LaSc2S4 (Cmcm) by DFT-r2SCAN => theoretical VBM–CBM gap 0.00 eV
VSeS (R-3m) by r²SCAN+rVV10 => theoretical VBM–CBM gap 0.00 eV
Ba11InSb2As7 (Iba2) by DFT-HSE06 => theoretical VBM–CBM gap 1.44 eV
UNaRb2I6 (P21/c, No. 14) by r²SCAN+U => theoretical VBM–CBM gap 2.55 eV
SnAg2La2Si (P3m1, No. 156) by DFT-r2SCAN => theoretical VBM–CBM gap 0.00 eV
Ni3Mg2O8 (P63mc, No. 186) by DFT-HSE06 => theoretical VBM–CBM gap 2.06 eV
PdO2 (Pnma) by DFT-HSE06 => theoretical VBM–CBM gap 1.96 eV
Al5Cu2AgNi2 (C2/m, No. 12), +2.4% (010) biaxial strain by DFT-PBEsol => theoretical VBM–CBM gap 0.00 eV